Calculated properties

C20H20AsF6O4S12 in P-1 by rVV10 -> longest H bond length in the first coordination shell 1.104 angstrom